Calculated properties

Task: estimate the r2SCAN+U result for ZrVO4 in P21/c.
Answer: total spin moment 0.00 μB per formula unit